First-principles data

With optB86b-vdW, we obtain for PbSn2IF5 [Cm] a unit cell volume of 359.8 Å³ and a number of atoms in the cell of 18.
Calculations on AlPb [R-3m, rhombohedral] with GGA-PBE yield a conventional cell volume (hexagonal axes) of 154.1 Å³, a number of formula units Z of 3 and a volume per atom of 25.69 Å³.
With r2SCAN meta-GGA, we obtain for PtGe$_2$ [Pnnm, orthorhombic] a unit cell volume of 106.4 Å³ and a number of formula units Z of 2.
Calculations on TaNbRu$_3$ [Cmcm, orthorhombic] with MS-PBEl yield a volume of the conventional unit cell of 310.7 Å³ and a number of formula units Z of 4.
Calculations on LaZrZn$_2$ [P4/mmm, tetragonal] with r2SCAN meta-GGA yield a unit cell volume of 87.68 Å³ and a number of atoms in the cell of 4.
With GGA-PBE, we obtain for TmNdV4Fe13 [R3m] a conventional cell volume (hexagonal axes, 57 atoms) of 777.5 Å³ and a volume per atom of 13.64 Å³.
With r2SCAN meta-GGA, we obtain for Mg$_2$Pt$_{13}$Ag$_5$ [C2/m, monoclinic] a cell volume of 626.4 Å³ and a number of formula units Z of 2.
Calculations on Zr3TiC [Pm-3m] with SevenNet-l3i5 (machine-learned potential) yield a cell volume V (Z = 1) of 96.61 Å³ and a volume per atom of 19.32 Å³.
Calculations on Li$_2$NpSnSe$_4$ [P2/m, monoclinic] with r2SCAN meta-GGA yield a conventional cell volume of 193.4 Å³ and a number of atoms in the cell of 8.
Calculations on Mg$_5$CdZn$_4$Sn$_2$ [I4/mmm, tetragonal] with PET-OMat-S (machine-learned potential) yield a volume of the conventional unit cell of 484.2 Å³ and a number of formula units Z of 2.
Calculations on YBi$_3$O$_6$ [R-3, rhombohedral] with r2SCAN meta-GGA yield a cell volume (hexagonal axes) of 1038 Å³, a number of formula units Z of 6 and a volume per atom of 17.30 Å³.
With SevenNet-l3i5 (machine-learned potential), we obtain for Sc$_4$CS$_2$ [Cmmm, orthorhombic] a unit-cell volume of 259.8 Å³ and a number of formula units Z of 2.
With PET-OMAD-S+D3(BJ) (machine-learned potential), we obtain for Sc2SnSe5 [P-1] a unit cell volume (Z = 1) of 190.8 Å³ and a volume per atom of 23.85 Å³.
Calculations on Ta2Si [I4/mcm] with r²SCAN+rVV10 yield a volume of the unit cell (Z = 4) of 190.8 Å³.
With GGA-PBE, we obtain for LaNi$_3$Sn$_2$ [P6/mmm, hexagonal] a unit cell volume (6 atoms) of 113.3 Å³.
With r²SCAN-L, we obtain for Ni$_3$Ge [P6$_3$/mmc, hexagonal] a unit-cell volume (Z = 2) of 90.05 Å³.